CaRuO4 in P-1 by r²SCAN → cell volume 153.2 Å³, number of atoms in the cell 12
PrB6 in Pm-3m by r2SCAN-L → unit-cell volume (Z = 1) 70.91 Å³
tetragonal CaMg₂NSb in P4/mmm, no. 123 by PET-OMat-S+D3(BJ) (machine-learned potential) → cell volume 90.62 Å³, number of atoms in the cell 5
cubic Na₂TaNbO₆ in Fm-3m, no. 225 by revTPSS → cell volume V (40 atoms) 499.9 Å³, volume per atom 12.50 Å³
AlInGa3P5 in Cm by HSE → unit cell volume 855.8 Å³, number of formula units Z 4
tetragonal Cu₄TiTe₄ in I-42m, no. 121 by r²SCAN → unit-cell volume (18 atoms) 427.8 Å³
trigonal Ge₄S₅Te₃ in P3m1, no. 156 by r2SCAN+D3(BJ) → unit cell volume 269.2 Å³, number of formula units Z 1
orthorhombic Sc₅NiIn₂ in Pbam, no. 55 by r²SCAN → cell volume V (Z = 2) 343.7 Å³